{"compound": "BaFTe", "space_group": "#12", "method": "r2SCAN+rVV10", "DOS effective mass md* of the conduction band [mₑ]": 4.1, "conduction-band effective DOS at 300 K [cm⁻³]": 2.1e+20, "spacing of the two lowest CBs [eV]": 2.22, "hole effective mass mp* [mₑ]": 1.6, "effective hole mass for density of states calculations [mₑ]": 3.5, "Nv at 300 K [cm⁻³]": 1.6e+20}